Q: What does r2SCAN give for Pr₃AsS₅Cl₂ (Cc) (300 K)?
A: The median phonon MFP for thermal transport is 28 nm, the κ-weighted median phonon speed is 2.3 km/s and the τ_median of heat-conducting phonons is 11 ps.

Task: estimate the r2SCAN result for TlAs3O8 (P-3).
Answer: n-type DOS effective mass 0.85 m₀, effective density of states in the conduction band at room temperature 2e+19 cm⁻³, energy offset of the second conduction band from the first 1.81 eV, effective hole mass 3.5 m₀, density-of-states mass m_d* for holes 5.9 m₀ and N_V (300 K) 3.6e+20 cm⁻³

Q: What does r2SCAN+rVV10 with HSE06 band edges give for La on In's site in zinc-blende InAs (F-43m) (in the growth that favours it most)?
A: The formation energy with the Fermi level at midgap is 2.09 eV.

Task: estimate the r2SCAN+rVV10 result for Al₂O₃(0001) [R3̄c] deposited on AlInP₂(100) [P4̄m2] [zincblende (110)].
Answer: ideal work of separation (W_sep) 1.25 J/m², shortest interatomic distance across the interface 1.70 Å and interface dipole potential step ΔV -1.31 eV

Q: What does r2SCAN give for LaRh5Ge2 (Immm)?
A: The per-atom electron population of the occupied La(5d) states is 2.0, the barycentre of the filled part of the La 5d band referenced to the Fermi energy is -2.58 eV, the per-atom electron population of the occupied La(4f) states is 0.2, the barycentre of the filled part of the La 4f band referenced to the Fermi energy is -1.62 eV, the per-atom electron population of the occupied Rh(4d) states is 8.3 and the barycentre of the filled part of the Rh 4d band referenced to the Fermi energy is -2.39 eV.

Q: What does r2SCAN give for calcium carbonate (P1̄)?
A: The single-crystal elastic constant C45 is 3.0 GPa, the single-crystal elastic constant C46 is 13.2 GPa and the single-crystal elastic constant C56 is -1.9 GPa.

Q: What does HSE06 give for CsRbCu2ZrSe4 (P2)?
A: The calculated E_g^dir is 3.00 eV and the calculated band gap including spin-orbit coupling is 2.63 eV.

Q: What does r2SCAN give for Co₂Ir (Cmcm)?
A: The per-atom electron population of the occupied Co(3d) states is 7.7, the barycentre of the filled part of the Co 3d band referenced to the Fermi energy is -2.65 eV, the per-atom electron population of the occupied Ir(5d) states is 8.1 and the barycentre of the filled part of the Ir 5d band referenced to the Fermi energy is -3.45 eV.